Calculated properties

We ran DFT (r2SCAN) on ordered RbSe$_{0.75}$S$_{0.25}$ (P3m1, #156) and found that its unit cell volume (8 atoms) is 298.3 Å³.
When orthorhombic La₄SiSbTe₂ (Imma) is calculated with DFT (PBEsol), the cell volume V (Z = 4) is 1024 Å³.
When Nb$_{2}$BaO$_{6}$ (C2/m, #12) is calculated with hybrid DFT (HSE06), the cell volume V (Z = 2) is 280.9 Å³.
When ordered Cd$_{0.25}$Mg$_{0.75}$Se$_{0.5}$Te$_{0.5}$ (Cmm2, #35) is calculated with PET-OMAD-S+D3(BJ) (machine-learned potential), the unit-cell volume (16 atoms) is 461.7 Å³.
When sc As is calculated with DFT (LDA), the volume of the conventional unit cell is 19.21 Å³, the number of atoms in the cell is 1 and the volume per atom is 19.21 Å³.
We ran DFT (r2SCAN) on Sc4HfAg (P4/mmm) and found that its volume of the unit cell is 137.4 Å³, its number of atoms in the cell is 6 and its volume per atom is 22.90 Å³.
When C$_{10}$H$_{11}$NO$_{3}$S (P-1, #2) is calculated with r²SCAN+rVV10, the volume of the unit cell is 480.5 Å³ and the number of atoms in the cell is 52.
When Ca2Ti3O8 (C2/m) is calculated with r²SCAN+rVV10, the cell volume V (26 atoms) is 316.9 Å³.
When Y$_{3}$LaSi$_{4}$ (Amm2, #38) is calculated with DFT (PBEsol), the unit cell volume (Z = 2) is 351.9 Å³.
When ZnMg$_{3}$Te$_{4}$ (P-43m, #215) is calculated with TM, the conventional cell volume is 254.4 Å³, the number of formula units Z is 1 and the volume per atom is 31.80 Å³.
We ran DFT (r2SCAN) on CuPd3O3 (Pm-3m) and found that its cell volume is 80.92 Å³ and its number of atoms in the cell is 7.
When CuPdLaAs$_{2}$ (I-4m2, #119) is calculated with DFT (r2SCAN), the conventional cell volume (Z = 2) is 192.1 Å³.
We ran hybrid DFT (HSE06) on ZnP$_{2}$ (Pna2$_{1}$, #33) and found that its conventional cell volume (12 atoms) is 239.1 Å³.
We ran BLYP on VOs (Pm-3m) and found that its volume of the unit cell (Z = 1) is 28.76 Å³ and its volume per atom is 14.38 Å³.
We ran DFT (r2SCAN) on Rb2NpTa3O12 (R-3m) and found that its cell volume (hexagonal axes) is 887.2 Å³ and its number of formula units Z is 3.
When SnPbO$_{2}$ (P4mm, #99) is calculated with DFT (LDA), the unit cell volume is 70.17 Å³ and the number of atoms in the cell is 4.
When orthorhombic Fe$_{7}$C$_{3}$ (Pnma, #62) is calculated with B3LYP (remark: it relaxed far from the starting structure), the conventional cell volume (40 atoms) is 409.6 Å³ and the volume per atom is 10.24 Å³.
We ran rVV10 on MoNb$_{4}$Ta (Cmmm, #65) and found that its unit cell volume is 219.1 Å³, its number of atoms in the cell is 12 and its volume per atom is 18.25 Å³.
We ran DFT (PBEsol) on MoCsSeO$_{6}$ (P312, #149) and found that its cell volume is 151.7 Å³ and its number of atoms in the cell is 9.
When Sc$_{2}$GeO$_{5}$ (C2/c, #15) is calculated with PET-OMat-S (machine-learned potential), the cell volume is 1254 Å³, the number of formula units Z is 12 and the volume per atom is 13.06 Å³.
When BiYC$_{3}$N$_{6}$ (Cm, #8) is calculated with DFT (r2SCAN), the cell volume V is 293.4 Å³ and the number of formula units Z is 2.
We ran DFT (r2SCAN) on WGdB$_{2}$ (C2/m, #12) and found that its unit cell volume is 215.4 Å³ and its number of atoms in the cell is 16.
We ran DFT (r2SCAN) on Li2Nb3O3 (Cm) and found that its conventional cell volume (160 atoms) is 1885 Å³ and its volume per atom is 11.78 Å³.
When InHg$_{7}$S$_{6}$Cl$_{5}$ (P-1, #2) is calculated with SCAN, the conventional cell volume (Z = 2) is 987.6 Å³.
When CuAu-ordered GaCuS$_{2}$ is calculated with hybrid DFT (HSE06), the unit cell volume (4 atoms) is 75.60 Å³ and the volume per atom is 18.90 Å³.
When YTlS2 (C2/m) is calculated with DFT (PBEsol), the cell volume V is 200.3 Å³ and the number of formula units Z is 2.
When GaRhZr (P-6m2, #187) is calculated with HISS, the unit cell volume is 49.96 Å³ and the number of formula units Z is 1.
When LaRbF$_{4}$ (P4/mmm, #123) is calculated with DFT (r2SCAN), the conventional cell volume is 109.4 Å³, the number of formula units Z is 1 and the volume per atom is 18.24 Å³.
When AgCu$_{8}$ (I4/mmm, #139) is calculated with DFT (r2SCAN), the conventional cell volume (18 atoms) is 218.2 Å³ and the volume per atom is 12.12 Å³.
We ran r²SCAN+SOC on NbTiSi$_{2}$As$_{2}$ (P4mm, #99) and found that its unit cell volume (6 atoms) is 95.60 Å³.
When Lu$_{2}$BiScB$_{4}$O$_{12}$ (P1, #1) is calculated with DFT (r2SCAN), the unit cell volume is 233.2 Å³ and the number of formula units Z is 1.
We ran r²SCAN+U on Cu2Ni3O5 (C2/m) and found that its cell volume V is 188.0 Å³ and its number of atoms in the cell is 20.